When PbCd4Te5 (Imm2) is calculated with hybrid DFT (HSE06), the calculated minimum vertical band gap is 2.053 eV.

We ran HISS on B2NP (R3m) (+1.5% biaxial strain in the (0001) plane) and found that its calculated minimum vertical band gap is 2.974 eV, its E_strain is 6.927 meV per atom and its mean biaxial stress (tension positive) is 8.429 GPa.